DFT results

[r²SCAN] YCeN2 (space group R-3m, #166): unit-cell volume (hexagonal axes, Z = 3) = 186.2 Å³
[r²SCAN] rock-salt LaSb (space group Fm-3m): unit-cell volume = 282.7 Å³, number of formula units Z = 4
[r²SCAN] SnTiCuS4 (space group Imma, #74): cell volume (28 atoms) = 547.1 Å³
[r²SCAN] Zr2Cu2Zn15 (space group R-3m): unit cell volume (hexagonal axes, 57 atoms) = 822.5 Å³
[r²SCAN] Ni3Co3Ti2 (space group Pmmm, #47): volume of the conventional unit cell = 91.60 Å³, number of formula units Z = 1
[PBEsol] gamma-TiH (space group P42/mmc): unit cell volume = 38.68 Å³, number of formula units Z = 2
[LDA] AlCu2Nb (space group Fm-3m, #225): cell volume V = 214.4 Å³, number of atoms in the cell = 16
[r²SCAN] InAg3Sr2Ge4 (space group P-4m2, #115): unit cell volume (Z = 1) = 223.6 Å³, volume per atom = 22.36 Å³